Within r2SCAN meta-GGA, monoclinic LaY4Se5 in C2/m is found to have a unit cell volume (Z = 2) of 495.6 Å³.

tetragonal ThCo2Sn2 in P4/nmm was studied in r2SCAN meta-GGA, where its unit cell volume equals 199.5 Å³ and its number of formula units Z equals 2.